orthorhombic Co<sub>3</sub>Ag (space group Pmmn, #59) was studied in WC, where its density of states within about 0.4 eV of the Fermi energy equals 1.141 states/eV per atom, its electron spin polarization in an energy window around E<sub>F</sub> equals -73.23 % and its maximum local spin moment equals 1.763 μ_B. Within r²SCAN, cubic Ac(BH<sub>4</sub>)<sub>3</sub> (space group Fm-3c, #226) is found to have a per-atom electron population of the occupied H(1s) states of 0.9 and an occupied H 1s band centre relative to the VBM of -1.80 eV. trigonal MnNi<sub>3</sub>Ga<sub>2</sub> (space group P-3m1, #164) (-0.75% biaxial strain in the (0001) plane) was studied in r2SCAN+rVV10, where its net magnetization equals 0.8 μB per atom. When HfTiO4 (orthorhombic, Pbcn) is measured, the optical gap is 3.42 eV (film, as deposited, indirect allowed transition, XPS Hf:Ti 0.48:0.52, optical absorption). orthorhombic HfTiO<sub>4</sub> (space group Pmn2<sub>1</sub>, #31) (on the lattice of HfZrO4) was studied in HSE, where its calculated band gap equals 2.8 eV. triclinic C<sub>10</sub>H<sub>14</sub>Cl<sub>2</sub>CoN<sub>2</sub>O<sub>2</sub> (space group P-1, #2) was studied in r2SCAN+rVV10, where its NN H–O separation equals 0.98 angstrom, its NN H–C separation equals 1.08 angstrom, its NN N–C separation equals 1.34 angstrom, its NN Co–O separation equals 2.08 angstrom and its NN H–Cl separation equals 2.13 angstrom. tetragonal SnZnO<sub>2</sub> (space group I4<sub>1</sub>/amd, #141) was studied in GGA-PBEsol, where its V/N equals 13 Å^3/atom. Within r2SCAN+rVV10, Ge–As–Se glass (16 at.% Ge, 19 at.% As and 65 at.% Se) (remark: a learned potential made the glass) is found to have a mass density of 4.223 g cm⁻³, a Young's modulus of 14.279 GPa, an average coordination number of 2.513, a mean bond length ⟨d⟩ of 2.400 angstrom and a formation energy relative to the pure elements of -0.123 eV atom⁻¹. monoclinic Zr<sub>2</sub>Se<sub>3</sub>S<sub>3</sub> (space group Pm, #6) was studied in HSE, where its clamped-ion dielectric permittivity ε(∞) equals 7.39, its optical index n equals 2.72, its optical birefringence equals 0.652, its normal-incidence reflectance below the band gap equals 0.213 and its electronic polarizability equals 29.8 Å³ per formula unit. Within G₀W₀@r2SCAN, trigonal Ba<sub>2</sub>MgCd<sub>6</sub> (space group P-3m1, #164) is found to have an inelastic lifetime τ of 2 eV electrons in the G0W0 approximation of 5.4 fs, an electron λ<sub>inel</sub> (2 eV, G₀W₀) of 3.1 nm, an electron λ<sub>inel</sub> (5 eV, G₀W₀) of 0.8 nm, a G0W0 quasiparticle lifetime of holes 2 eV below the Fermi level of 3.6 fs and an inelastic scattering length of holes at 2 eV in the G0W0 approximation of 1.8 nm. Within HISS, a neutral Ag vacancy (VAg) in rhombohedral Ag<sub>2</sub>Cr<sub>3</sub>TaS<sub>8</sub> (space group R-3m, #166) (28-atom cell) is found to have a net μ<sub>spin</sub> per cell of 17.08 μ_B and a maximum local spin moment of 3.001 μ_B. monoclinic HgGa<sub>4</sub>Sb<sub>4</sub>Te (space group Cm, #8) was studied in TASK, where its calculated difference between the minimum direct gap and the fundamental gap with the TASK functional equals 0.00 eV. rhombohedral Hf<sub>2</sub>CuZn<sub>16</sub> (space group R3m, #160) was studied in r²SCAN, where its mean Bader charge on hafnium atoms equals 1.49 e, its mean Bader charge on copper atoms equals -0.30 e and its mean Bader charge on zinc atoms equals -0.17 e. Within r2SCAN + spin-orbit coupling, p-type transport in triclinic Rb<sub>4</sub>SnO<sub>4</sub> (space group P-1, #2) (remark: The holes are so heavy that they may hop rather than move in bands, which the calculation assumes) is found to have a thermoelectric power (TEP) at 600 K with doping of 1e+18 per cubic centimetre of 784 μV/K, a thermoelectric power (TEP) at 600 K with doping of 1e+19 per cubic centimetre of 585 μV/K, a thermoelectric power (TEP) at 600 K with doping of 1e+20 per cubic centimetre of 387 μV/K and a thermoelectric power (TEP) at 600 K with doping of 1e+21 per cubic centimetre of 191 μV/K. Au11Bi3 (space group Immm) was studied in r²SCAN, where its unscreened Drude plasma energy equals 4.19 eV, its minimum unscreened plasma energy over polarizations equals 3.68 eV, its lowest plasmon frequency equals 10.37 eV, its plasmonic quality factor −ε<sub>1</sub>/ε<sub>2</sub> at 633 nm equals 0.59, its solar absorptance of an opaque sample equals 30 % and its luminous transmittance of a 10 nm thick film equals 19 %. Within r2SCAN+rVV10, trigonal C<sub>6</sub>H<sub>15</sub>BrN<sub>3</sub>NaO<sub>3</sub> (space group P31c, #159) is found to have an E<sub>hull</sub> of 130 meV/atom, a cohesive energy of 4.17 eV atom⁻¹ and a ρ of 1.93 g cm⁻³. rhombohedral PbZrO<sub>3</sub> (space group R-3c, #167) was studied in r²SCAN, where its mean Bader basin volume V<sub>Bader</sub> of Pb equals 20.4 Å3, its mean Bader basin volume V<sub>Bader</sub> of Zr equals 9.9 Å3 and its mean Bader basin volume V<sub>Bader</sub> of O equals 13.5 Å3.